Q: What does RPBE give for Mo3 Nb1 (space group Fm-3m) (remark: doubtful: it includes the strain energy of another functional's geometry)?
A: The enthalpy of mixing ΔH_mix with respect to pure Im-3m molybdenum and Im-3m niobium is -82.38 meV per atom.